Computed values

At the MS-PBEl level, orthorhombic ZnCd3SeTe3 in Pmm2, No. 25 shows a formation energy per atom of -0.5 eV atom⁻¹.